Computed values

rhombohedral PuK3Rb3I8 in R-3m
functional: r2SCAN+U
volume per atom: 50.1 A^3/atom

hexagonal Ru2FeBa3O9 in P6_3/mmc, at 600 K
functional: r2SCAN+U
remark: metallic, and in good metals electrons carry most of the heat; the lattice part leaves out scattering by electrons, so may be too high
lattice thermal conductivity κ_L of an individual 100 nm crystallite along the a axis: 1.7 W/(m K)
lattice contribution to the thermal conductivity along b within one grain of size 100 nm: 1.7 W/(m K)
lattice thermal conductivity along the c axis within a single 100 nm grain: 1.8 W/(m K)

hexagonal SnSc3N2 in P6_3/mmc
functional: r²SCAN
volume per atom: 15.0 A^3/atom

tetragonal Ga3CuAs2Te2 in P-4m2, tellurium on the arsenic site
functional: HSE
(1+/0) level relative to the valence band maximum: 0.93 eV
(1+/0) level's depth below the conduction band minimum: 0.00 eV